Computed values

Calculations on GdMnO4 (space group I41/amd) with r²SCAN+U yield a mass per unit volume of 5.66 g/cm^3 and an energy above the lowest-energy combination of other phases of 106 meV atom⁻¹.
Calculations on a sheet of SnGeSe2 (space group Pmc21) (2 layers) with rev-vdW-DF2 yield a cleavage energy Ecl of 0.5 J/m2.
With PBEsol, we obtain for cubic F2Hg ([111] axis strained uniaxially by -1.6%) an elastic strain energy of 0.450 meV atom⁻¹ and a uniaxial stress σ (positive in tension) of -0.464 GPa.
With PBEsol, we obtain for a (100) film of Y2Ni2Ge (about 8 Å thick (on the ordered crystal's own axes)) a lattice parameter a of 5.215 Å, a b lattice parameter of 8.316 Å, an avg. NN distance rNN of 2.546 Å and a separation of the outermost nuclei along the surface normal of 6.216 Å.
With r²SCANh, we obtain for Cs2O9Sn3Ti (space group P63/m) a computed Eg^dir of 3.61 eV, a computed electronic band gap Eg with SOC included of 3.54 eV, a mass per unit volume of 5.09 g/cm^3 and an energy above the lowest-energy combination of other phases of 178 meV atom⁻¹.
With r2SCAN, we obtain for Ag4As2NdPd (space group P21/m) a mass per unit volume of 9.00 g/cm^3, an energy above the lowest-energy combination of other phases of 55 meV atom⁻¹ and a density of states at the Fermi level of 0.36 per eV per atom.
With LAK, we obtain for the v_Y^× defect in NaCl-type AsY (supercell of 32 atoms, under yttrium-rich conditions) (remark: doubtful: it includes the strain energy of another functional's geometry) a formation energy of 6.4 eV.
With PBEsol, we obtain for the (001) surface plane of Cu2Ru (space group I4/mmm) (film thickness 11.6 Å) (remark: doubtful: it includes the strain energy of another functional's geometry) a γ_surf of 1.9 J/m2.